Computed values

Calculations on SrCaTi₄O₁₀ (space group P1) with r2SCAN yield a cell volume of 208.3 Å³, a number of formula units Z of 1 and a volume per atom of 13.02 Å³.

With rVV10, we obtain for Ni₅SiSe₂ (space group I4/mmm) a volume of the conventional unit cell (16 atoms) of 233.7 Å³.